First-principles data

crystal, symmetry, theory, mean lattice thermal conductivity with one isotope of each element at 300 K by the Boltzmann equation in r2SCAN [W/(m K)], share of the heat-carrying phonons' scattering that is by four-phonon collisions at 300 K by the Boltzmann equation in r2SCAN [%]
rutile ZnF2, -, r2SCAN, 7.85, 12
Y2OS2, P21/c, r2SCAN, 3.95, 4
LiLa2TaO6, P21/c, r2SCAN, 2.13, 9